DFT results

| Compound | Symmetry | Case | Functional | Remark | Result |
|---|---|---|---|---|---|
| monoclinic Ba2ScWO6 | No. 12 | - | r2SCAN+U | - | average volume of barium atoms by Bader partitioning 22.8 Å^3; average volume of scandium atoms by Bader partitioning 8.3 Å^3; average volume of tungsten atoms by Bader partitioning 9.3 Å^3; average volume of oxygen atoms by Bader partitioning 13.7 Å^3 |
| YRhH6 | R-3m | - | TASK | - | m_e* 0.51 m_e |
| triclinic C8H8NO9Pr | No. 2 | - | r2SCAN+rVV10 | 4f levels left out | energy above the convex hull 119 meV per atom; ρ 2.63 g cm⁻³ |
| TlMnCl3 | Pnma | - | r2SCAN+U+rVV10 | - | specific heat at constant volume at 298 K 0.327 J g⁻¹ K⁻¹ |
| C4H12F4O2Se2Sn2 | P-1 | at 1 GPa | r2SCAN+D3(BJ)-ATM | - | m_e* 1.40 m_e |
| trigonal KP3O8 | No. 147 | - | DFT-r2SCAN | - | nearest-neighbour bond length d(P–O) 1.48 angstrom; nearest-neighbour bond length d(K–O) 2.86 angstrom |
| tetragonal CeTaN2S | No. 99 | - | DFT-r2SCAN | - | volume 17.7 Å3/atom |
| F-43m ScPtSb(110) on R-3m RbDyS2(10-14) | - | - | r2SCAN+rVV10 | - | W_sep 0.69 J/m^2; minimum distance across the interface d_min 2.62 angstrom; interface dipole Δ 1.08 eV |
| monoclinic CaSc2Cu9 | No. 12 | neutral Cu on the Sc site (Cu_Sc), 36-atom cell, μ_i = μ_i(pure element) | PET-OMat-S (machine-learned potential) | - | ΔE_f 0.75 eV |
| trigonal CsRbUCl6 | No. 163 | - | r2SCAN+U | - | energy above the convex hull 39 meV per atom; ρ 3.24 g cm⁻³ |
| hexagonal ScZr | No. 187 | - | a calculation of the electrons' pair interaction (RPA screening on LDA's bands) | - | Coulomb parameter μ 0.51 |
| CsFeVF6 | Imma | - | r2SCAN+U | - | electric field gradient V_zz at Cs -0.63 ×10²¹ V/m²; Cs quadrupolar asymmetry parameter η_Q 0.38; magnitude of C_Q(Cs) 0.052 MHz; position of the highest-frequency peak in the cesium NQR spectrum 0.011 MHz; electric field gradient V_zz at Fe 16.8 ×10²¹ V/m²; Fe quadrupolar asymmetry parameter η_Q 0.27 |
| Ta4ZnB | P4/mcc | - | DFT-r2SCAN | - | C11 334 GPa; C12 172 GPa; C13 134 GPa; C33 387 GPa; C44 154 GPa; C66 154 GPa |
| rhombohedral MnSnTe2 | No. 166 | - | r2SCAN+rVV10 | - | B_0 50 GPa |
| Co3Ni3Cu | P63/m | (0001) surface, 10.0 Å film | DFT-r2SCAN | - | work function φ 4.94 eV |
| orthorhombic CaLu2O4 | No. 62 | - | AMSET without the carriers' screening of phonons (r2SCAN's bands fitted to HSE06's, with spin-orbit coupling) | - | n-type carrier mobility at 900 K computed with AMSET 2 cm² V⁻¹ s⁻¹; maximum n-type power factor at 900 K (AMSET) 1.8 μW/(cm K²); n-type Seebeck coefficient S (10¹⁹ cm⁻³, 900 K, AMSET) -393 uV/K; peak dimensionless figure of merit for electron carriers at 900 K with an assumed phonon thermal conductivity κ_ph 0.14; electron mobility μ_e at 900 K along the second-highest-mobility axis (AMSET) 2 cm² V⁻¹ s⁻¹; intrinsic electron–polar-phonon scattering rate at 900 K 852.3 per ps |